crystal & symmetry & system & theory & remark & result \\
\hline
PtCo5Ni4 & P3m1, #156 & - & SevenNet-0 (machine-learned potential) & - & formation energy per atom 0.1 eV/atom \\
titanium(0001) [P6_3/mmc]/sodium telluride (111) [Fm-3m] & - & - & r²SCAN+rVV10 & - & minimum interfacial distance 2.99 Å; potential step due to the interface dipole 3.18 eV \\
Y5Au2Bi & I4/mcm, #140 & - & r2SCAN & metallic, and in good metals electrons carry most of the heat & bulk modulus divided by modulus of rigidity 2.54; longitudinal speed of sound 3.52 km/s; shear-wave speed cs 1.79 km/s; mean acoustic wave velocity 2.01 km/s; characteristic Debye temperature Θ 199 K; κ_min 0.44 W/m·K \\
Cd2ZnS3 & Cmc2_1, #36 & - & HSE06 & - & computed smallest direct gap 2.50 eV \\
Si5C & I-4m2, #119 & under 5 GPa pressure & PBEsol & - & density of states N(E) averaged over approximately EF ± 0.2 eV 0.074 states/eV per atom \\
Au2AgIn & Fm-3m, #225 & - & r2SCAN & - & mean atoms-in-molecules (AIM) basin volume for Au 20.8 Å3; mean atoms-in-molecules (AIM) basin volume for Ag 16.2 Å3; mean atoms-in-molecules (AIM) basin volume for In 16.0 Å3 \\
Sc8Ni2Ir & C2/m, #12 & - & r2SCAN & - & Im ε_inter at ħω = 0.5 eV 46; Im ε_inter at ħω = 0.75 eV 36; Im ε_inter at ħω = 1 eV 26; Im ε_inter at ħω = 1.25 eV 22; Im ε_inter at ħω = 1.5 eV 21; Im ε_inter at ħω = 2 eV 17 \\
MgPtMoO6 & I41/amd & - & r2SCAN & - & formation energy per atom -1.7 eV/atom \\
MoRu7 & Cmm2, #35 & - & HSE06 & - & density of states N(E) averaged over approximately EF ± 0.2 eV 0.575 states/eV per atom \\
Mg5Rh6Si & Cmmm, #65 & - & r2SCAN & - & unscreened Drude plasma energy 5.60 eV; smallest principal value of unscreened ħω_p 5.40 eV; lowest volume plasmon energy Ep 17.57 eV; LSPR quality factor −ε′/ε″ (λ = 633 nm) 0.23; solar absorptance αs (opaque) 37 %; visible transmittance T_vis at a film thickness of 10 nm 31 % \\
AuInSe2 & I-42m, #121 & - & HSE06 & - & mean atomic volume 30 Å³ per atom \\
C10H15AuClOP & P-1, #2 & - & r²SCAN+rVV10 & - & mean atomic volume 10 Å³ per atom \\
BiCuZrS4 & Imma, #74 & for T = 300 K & r2SCAN & - & κL ∥ a (within one 100 nm grain) 1.5 W/m·K; lattice thermal conductivity κL of an individual 100 nm crystallite along the b axis 1.3 W/m·K; lattice thermal conductivity along the c axis within a single 100 nm grain 1.4 W/m·K \\
ScCu4Hg & F-43m & - & r2SCAN & - & B0 132 GPa \\
Ta2SnO6 & C2/c, #15 & under biaxial strain of -1.5% in the (010) plane & PBEsol & doubtful & me* 1.42 mₑ \\
Ba4Sr4Cu7CoO24 & Cm & - & r2SCAN & - & magnetic polarization J 0.041 T; spin polarisation at the Fermi level -31 % \\
yttrium aluminum garnet (Y3Al5O12) & - & (110) surface, a half-occupied layer of Al termination above O, from the bulk band edges & HSE06 & - & surface ionisation energy 7.9 eV \\
La3AgSiSe7 & P6_3, #173 & La vacancy (V_La), at the chemical potential limit most favorable to the defect & r²SCAN with HSE06 band edges & further charges may be stable & formation energy (EF = Eg/2) 1.03 eV \\
hexagonal diamond Si & - & Si interstitial (Si_i), at the chemical potential limit most favorable to the defect & r²SCAN with HSE06 band edges & further charges may be stable & formation energy (charge +2, Fermi level at VBM) 3.10 eV; formation energy (charge +1, Fermi level at VBM) 3.44 eV; formation energy (charge 0, Fermi level at VBM) 3.76 eV; formation energy (charge -1, Fermi level at VBM) 4.87 eV; formation energy (charge -2, Fermi level at VBM) 6.37 eV \\
RbHS & P2_1/m, #11 & - & WC & - & mean atomic volume 25 Å³ per atom \\
Sr2InTaO6 & C2/m & Sr vacancy & r²SCAN with HSE06 band edges & further charges may be stable & (2+/1-) charge transition level above the VBM 0.93 eV; (2+/1-) charge transition level below the CBM 4.80 eV; (1-/2-) charge transition level above the VBM 1.13 eV; (1-/2-) charge transition level below the CBM 4.59 eV \\
InGa2MoO6 & C2/c, #15 & for T = 600 K & r²SCAN+U & - & frequency at 50% cumulative lattice thermal conductivity 62 cm⁻¹; frequency at 90% cumulative lattice thermal conductivity 161 cm⁻¹ \\
AgCuAsO4 & I-4, #82 & substitutional Cd on the Ag site (Cd_Ag), on 1 of 4 sublattice sites & r²SCAN+rVV10 & - & total spin moment per cell 3 Bohr magnetons; largest atomic spin magnetic moment 0.538 Bohr magnetons \\
Pm-3m BaZrO3(100) on Pnma SrZrO3(010) & - & - & r²SCAN+rVV10 with HSE06 band edges & - & valence band step from SrZrO3 to BaZrO3 0.371 eV; conduction band step from SrZrO3 to BaZrO3 -0.253 eV \\